Simulation summary

| formula | symmetry | method | remark | result |
|---|---|---|---|---|
| Rb2SnTeO6 | P-31c | DFT-r2SCAN | - | total magnetic moment 0.00 μB/formula unit |
| monoclinic MnFe₃PdNi | Pm | DFT-PBEsol | another spin order may be lower | magnetic moment 9.22 μB per formula unit |
| CaGeSb2 | P4/mmm | DFT-PBEsol | - | total spin moment per formula unit 0.00 μB |
| trigonal BaCu₂SiTe₂Se₂ | P3₁21 | r²SCAN+rVV10 | - | total magnetic moment 0.00 μB/formula unit |
| monoclinic SrV₂O₆ | C2/c | r²SCAN+U | - | magnetic moment 0.00 μB/formula unit |
| tetragonal K₂TlFeO₄ | I4̄ | DFT-PBEsol | not the ground state | net moment 5.00 μB/formula unit |
| orthorhombic In₂AlO₄ | Cmcm | DFT-r2SCAN | - | magnetic moment 0.00 μB/formula unit |
| monoclinic InGaAl₂O₆ | C2/c | DFT-r2SCAN | - | total spin moment 0.00 μB per formula unit |
| Na4Ni2AlGaF14 | C2/m | DFT-HSE06 | not the ground state | magnetic moment 4.00 μB per formula unit |
| TlTe | Pm-3m | r²SCAN+rVV10 | - | total magnetic moment per formula unit 0.00 Bohr magnetons |
| double perovskite Ca₃TeO₆ | - | DFT-r2SCAN | - | net moment 0.00 μB/formula unit |
| SnNb2O5 | P-1 | r²SCAN+rVV10 | - | net magnetic moment 0.00 μB/formula unit |
| orthorhombic Ag₂ZnCl₄ | Fddd | r²SCAN+D4 | - | magnetic moment 0.00 μB/formula unit |
| PbNpBr6 | R-3 | r²SCAN+rVV10 | - | M_tot 3.00 μB per formula unit |
| triclinic Bi₁₆Ti₁₅WO₅₆ | P1̄ | DFT-r2SCAN | the magnetic order is undecided | net moment per formula unit 2.00 μB |
| Rh4Ni | R-3m | BEEF-vdW | - | net magnetic moment 0.75 μB/formula unit |
| rhombohedral HfCo₁₂B₆ | R3̄m | DFT-r2SCAN | - | net magnetic moment 9.35 μB/formula unit |
| hexagonal ScNiAs | P6̄2m | DFT-r2SCAN | - | magnetic moment 0.00 μB/formula unit |
| rhombohedral MnNbO₃ | R3̄c | DFT-HSE06 | another spin order may be lower | total spin moment 4.00 μB per formula unit |
| tetragonal LaNiGeH | I4₁md | DFT-PBE | - | total magnetic moment per formula unit 0.00 μB |
| rhombohedral RhCu₄ | R3̄m | DFT-r2SCAN | the magnetic order is undecided | total magnetic moment 0.27 μB/formula unit |
| tetragonal Zn₂AuGaTe₄ | I4̄2m | HSEsol | - | magnetic moment 0.00 μB/formula unit |
| orthorhombic AlOF | Pmn2₁ | DFT-r2SCAN | - | total spin moment per formula unit 0.00 μB |
| EuGaGe | P63/mmc | DFT-r2SCAN | - | total spin moment 0.00 μB/formula unit |
| orthorhombic GdCoSn₂ | Cmcm | DFT-r2SCAN | - | magnetic moment per formula unit 0.00 μB |
| Pt3AgNi4 | P2/m | DFT-r2SCAN | another spin order may be lower | M_tot 3.86 μB per formula unit |
| tetragonal Ni₃Fe | I4/mmm | DFT-r2SCAN | - | net magnetic moment 4.98 μB/formula unit |
| cubic NbRhBi | F4̄3m | AM05 | - | M_tot 0.00 μB per formula unit |
| rhombohedral Cs₄NiAu₆Ge₂ | R3̄m | DFT-PBE | - | magnetic moment per formula unit 0.00 μB |
| tetragonal MnCo₂FeN | P4/mmm | DFT-HSE06 | another spin order may be lower | magnetic moment 9.97 μB per formula unit |
| hexagonal YbAuSb | P6₃mc | DFT-PBEsol | - | total spin moment 0.00 μB per formula unit |
| orthorhombic Ta₃W₂Ni₂Os | Pmma | DFT-PBE | - | net magnetic moment 0.00 μB/formula unit |